formula & symmetry & case & experiment & method & remark & result \\
\hline
Hf$_{2}$ZrAg & P4/mmm, no. 123 & - & - & r²SCAN & - & unscreened plasma energy of free electrons 3.38 eV; least unscreened plasma energy over polarisations 2.93 eV; lowest plasmon 13.61 eV; plasmonic quality −ε1/ε2 at 633 nm 0.21; sunlight absorbed by an opaque piece 38 %; daylight through a 10 nm film 20 % \\
Ge2SeS & P21/m & at 300 K & - & r2SCAN+rVV10 & - & median speed (heat carriers along the best direction) 1.7 km/s; median lifetime (heat carriers along the best direction) 11 ps \\
Zr$_{2}$TiNb & P4/mmm, no. 123 & - & - & r2SCAN + SOC & - & orbital moments (spins along a, Nb) -0.030 μB \\
Cu2FeCl6 & Ima2 & - & - & r2SCAN+U+rVV10 & - & field gradient Vzz (Fe) 3.53 ×10²¹ V/m²; field gradient's asymmetry (Fe) 0.04 \\
Pm-3m VRh3(110) on Pnma Na2S5(011) & - & - & - & r2SCAN+rVV10 with HSE06 band edges & this method failed a lab check: a barrier's change between two metals on one substrate & electron barrier 1.12 eV; hole barrier 1.66 eV \\
MgB$_{2}$SeS$_{3}$ & Cm, no. 8 & under biaxial strain of +1.5% in the (100) plane & - & r²SCAN & without LO-TO splitting & highest zone-center phonon 762 cm⁻¹ \\
Nb$_{2}$Co$_{2}$AlSb & I$\bar{4}$2d, no. 122 & - & - & r²SCAN & - & vibrational free energy (50 K) 41 meV/atom; vibrational free energy (100 K) 39 meV/atom; vibrational free energy (200 K) 27 meV/atom; vibrational free energy (298 K) 4 meV/atom; vibrational free energy (600 K) -106 meV/atom; vibrational free energy (1000 K) -311 meV/atom \\
lead fluoride & P4/nmm, no. 129 & - & PbF2 (phase not stated): cohesive energy = 3.51 eV per atom (heats of formation) & AFQMC & - & cohesive energy 4.115 eV/atom \\
1T-tantalum diselenide & - & - & TaSe2 (2H, P63/mmc): band gap = 0 eV (a metal, no gap) & BEEF-vdW & - & calculated band gap 0.00 eV \\
YNbPd$_{2}$Sn$_{2}$ & Pmn2$_{1}$, no. 31 & - & - & r2SCAN + SOC & The undoped crystal's own electrons and holes change the coefficient by 10 μV/K or more up to 10¹⁹ per cm³ at 600 K and up to 10²⁰ at 900 K, and the second set's often at heavier doping and lower temperature too. Those values, of which some even have their sign reversed, hang on the gap, and on giving electrons and holes the same relaxation time. HSE06 gives these bands a gap of 0.54 eV & undoped conductivity over relaxation time (a, 300 K) 0.00047 ×10¹⁸ per Ω m s; undoped conductivity over relaxation time (a, 600 K) 0.12 ×10¹⁸ per Ω m s; undoped conductivity over relaxation time (a, 900 K) 0.95 ×10¹⁸ per Ω m s; undoped conductivity over relaxation time (b, 300 K) 0.00051 ×10¹⁸ per Ω m s; undoped conductivity over relaxation time (b, 600 K) 0.072 ×10¹⁸ per Ω m s; undoped conductivity over relaxation time (b, 900 K) 0.46 ×10¹⁸ per Ω m s \\
BiScSeTe2 & R-3m & - & - & r2SCAN+rVV10+SOC & doubtful: it includes the strain energy of another functional's geometry & formation energy -0.89 eV per atom \\
Na$_{8}$CeSi$_{6}$O$_{18}$ & R$\bar{3}$m, no. 166 & free holes & - & HSE06 + SOC & The holes are so heavy that they may hop rather than move in bands, which the calculation assumes & highest power factor over relaxation time (300 K) 6.9 ×10¹⁰ W/(m K² s); highest power factor over relaxation time (600 K) 9.1 ×10¹⁰ W/(m K² s); highest power factor over relaxation time (900 K) 9.1 ×10¹⁰ W/(m K² s) \\
ZrAl3-type Pd3In & I4/mmm & (114) surface, ending in Pd3In over Pd3In & - & r²SCAN & - & surface energy 1.32 J/m² \\
MnNbVSe$_{4}$ & Cm, no. 8 & - & - & r²SCAN & - & states at the Fermi level per eV per atom of its element (Mn 3d) 0.060; states at the Fermi level per eV per atom of its element (Nb 4d) 0.67; states at the Fermi level per eV per atom of its element (V 3d) 0.22; states at the Fermi level per eV per atom of its element (Se 4p) 0.047 \\
Sn$_{3}$PtS$_{8}$ & P$\bar{3}$m1, no. 164 & - & - & PET-MAD-S 1.6+D3(BJ) (machine-learned potential) & - & volume 21.6 Å³ per atom \\
AgInTeS & I2$_{1}$2$_{1}$2$_{1}$, no. 24 & - & - & r2SCAN+rVV10 & - & electron mass (along a) 0.10 m_e; electron mass (along c) 0.11 m_e; electron mass (along b) 0.13 m_e \\
P63/mmc Al5C3N(0001) on C2/m NiPS3(001) & - & - & - & r2SCAN+rVV10 & - & work of separation 0.552 J/m²; shortest distance across 2.72 Å; interface dipole -0.369 eV \\
Y$_{2}$Sc$_{3}$ & I4/mmm, no. 139 & - & - & r²SCAN & - & mean spins with what they induce (Y) 0.60 μB \\
Ag2VO2(AsO4) & P-1 & Ni on V's site, in the growth that favours it most & - & r2SCAN with HSE06 band edges & - & formation energy with Fermi level in mid gap 3.12 eV \\
Ag4Al3 & Immm & +2% biaxial strain in the (001) plane & - & HSE06 & - & volume 17.0 Å³ per atom \\
film of a-Hf$_{0.9}$Zr$_{0.1}$O$_{1.71}$N$_{0.19}$ on Si & - & - & - & dielectric-dependent PBE0 & a learned potential made the glass; this method failed its lab check & calculated insulator gap 5.141 eV \\
La$_{2}$MnNiSi$_{4}$ & Amm2, no. 38 & - & - & r²SCAN & - & shear modulus 63.3 GPa; Young's modulus 157 GPa; Poisson ratio 0.24; density 5.56 g/cm³; hydrostatic bulk modulus 99.9 GPa; universal anisotropy index 0.15 \\
Sr2PbS3 & Immm & - & - & r2SCAN+rVV10 & - & formation energy -1.88 eV per atom \\
V$_{4}$P$_{2}$N & Pbam, no. 55 & - & - & r²SCAN & - & plasma frequency 2.69 eV; rms Fermi velocity 2.33 ×10⁵ m/s; resistivity times mean free path 16.8 ×10⁻¹⁶ Ω m²; lowest plasma frequency 2.57 eV; highest plasma frequency 2.79 eV; resistivity times mean free path along best axis 15.0 ×10⁻¹⁶ Ω m² \\
Ni$_{3}$Cu$_{2}$ & R$\bar{3}$m, no. 166 & - & - & r²SCAN & - & volume 10.8 Å³ per atom \\
interface of GaN with In$_{0.0625}$Al$_{0.3125}$Ga$_{0.625}$N grown on GaN(10$\bar{1}$0) & - & - & - & HSE06 + SOC & this method failed a lab check: barrier for holes & hole barrier from the first layer into the second 0.0650 eV \\
Hf$_{2}$Pd$_{3}$Zn$_{2}$ & C2/m, no. 12 & - & - & r²SCAN & - & elastic constant (C46) 2.3 GPa \\
Sr$_{6}$Co(CN$_{2}$)$_{2}$N$_{3}$ & P2$_{1}$2$_{1}$2, no. 18 & at 300 kelvin & - & r²SCAN & - & median speed (heat carriers along the best direction) 1.6 km/s \\
Ba$_{2}$AuAs$_{3}$ & Fmmm, no. 69 & - & - & r2SCAN+rVV10 & - & mean Bader basin volume (Ba) 27.1 Å³; mean Bader basin volume (Au) 28.0 Å³; mean Bader basin volume (As) 28.6 Å³ \\
Ba2RhPtGa & P4/nmm & - & - & r²SCAN & - & nearest neighbours (Rh–Ga) 2.49 Å; nearest neighbours (Ba–Pt) 3.11 Å \\
Sc$_{2}$TaRh$_{9}$ & P4/mmm, no. 123 & - & - & r²SCAN & - & formation energy -0.65 eV per atom \\
AuCu3-type ScIn3 & Pm-3m & neutral Sc vacancy, Sc-rich & - & r²SCAN & - & formation energy 1.53 eV \\